Compound; Symmetry; Theory; Remark; ΔH_mix from the Im-3m end members V and Zr [meV/atom]
Zr3V; Fm-3m; LDA; doubtful: it includes the strain energy of another functional's geometry; 175.3